Task: estimate the optPBE-vdW result for rhombohedral Mg₄ZnS₃Se₂ (R3m).
Answer: unit-cell volume (hexagonal axes) 719.6 Å³ and number of formula units Z 3

Task: estimate the PBE result for rhombohedral Ge₂Si₃C₃Sn₂ (R3m).
Answer: unit-cell volume (hexagonal axes) 515.1 Å³ and number of atoms in the cell 30

Task: estimate the r2SCAN+rVV10 result for monoclinic RuIr₃Si₈ (C2/m).
Answer: unit cell volume 361.8 Å³ and number of atoms in the cell 24

Task: estimate the PBEsol result for monoclinic In₂GaAl₂P₅ (Cm).
Answer: unit cell volume 445.6 Å³ and number of formula units Z 2

Q: What does HSE06 give for monoclinic Ba₂CaGa₂P₄ (C2/m)?
A: The volume of the conventional unit cell is 450.5 Å³ and the number of formula units Z is 2.

Q: What does PBEsol give for orthorhombic AgSbO₂ (Pnma)?
A: The volume of the conventional unit cell is 263.9 Å³ and the number of atoms in the cell is 16.

Q: What does rev-vdW-DF2 give for monoclinic RhSb₃Se₃S₅ (Cm)?
A: The unit cell volume is 557.5 Å³, the number of atoms in the cell is 24 and the volume per atom is 23.23 Å³.

Q: What does LDA give for rutile WO₂?
A: The cell volume V (6 atoms) is 64.47 Å³.

Q: What does r2SCAN give for orthorhombic PtAu₂ZrO₅ (Pnma)?
A: The unit-cell volume is 479.9 Å³, the number of formula units Z is 4 and the volume per atom is 13.33 Å³.

Q: What does r2SCAN give for BaLi2Se2 (I4/mmm)?
A: The conventional cell volume (Z = 2) is 231.0 Å³ and the volume per atom is 23.10 Å³.

Q: What does rigid-ion Morse (force field) give for trigonal TiO₂ (P3₂21)?
A: The unit-cell volume (9 atoms) is 172.7 Å³.

Q: What does LDA give for hexagonal InAlSe₃ (P6₃/mmc)?
A: The cell volume V is 235.3 Å³, the number of atoms in the cell is 10 and the volume per atom is 23.53 Å³.

Q: What does r2SCAN give for Zr4CN (Imma)?
A: The volume of the unit cell (Z = 4) is 404.4 Å³.

Task: estimate the SevenNet-0 (machine-learned potential) result for orthorhombic CsRbPdBr₅Cl (Imm2).
Answer: cell volume V (18 atoms) 629.3 Å³

Task: estimate the PBEsol result for KH (Fm-3m).
Answer: unit-cell volume 173.4 Å³ and number of atoms in the cell 8

Q: What does PET-MAD-S 1.6 (machine-learned potential) give for orthorhombic HfGeSi (Fdd2)?
A: The cell volume (Z = 8) is 404.4 Å³.

Q: What does PET-OMat-S (machine-learned potential) give for cubic In₃S₄ (Fd3̄m)?
A: The conventional cell volume (Z = 8) is 1394 Å³.

Task: estimate the PBEsol result for Ti4Ta2HfVSi8 (Cmmm).
Answer: cell volume 470.6 Å³ and number of formula units Z 2

Q: What does MACE-MPA-0 (machine-learned potential) give for orthorhombic HfZr₃CN₂ (Imm2)?
A: The unit cell volume (Z = 2) is 196.2 Å³ and the volume per atom is 14.01 Å³.

Q: What does MACE-MPA-0 (machine-learned potential) give for tetragonal Zr₄NO (I4₁md)?
A: The volume of the conventional unit cell is 393.0 Å³ and the number of formula units Z is 4.

Task: estimate the MACE-MPA-0 (machine-learned potential) result for SrCdF4 (R-3m).
Answer: volume of the unit cell (hexagonal axes) 276.3 Å³ and number of formula units Z 3

Q: What does PBEsol give for orthorhombic ZrMoGe (Pnma)?
A: The volume of the conventional unit cell is 204.8 Å³, the number of formula units Z is 4 and the volume per atom is 17.07 Å³.

Q: What does r2SCAN+rVV10 give for rhombohedral CaYN₂H (R3m)?
A: The unit cell volume (hexagonal axes, 15 atoms) is 186.6 Å³.

Task: estimate the MACE-MPA-0 (machine-learned potential) result for orthorhombic HfZrNb₂N₄ (Pmm2).
Answer: volume of the conventional unit cell 90.77 Å³ and number of formula units Z 1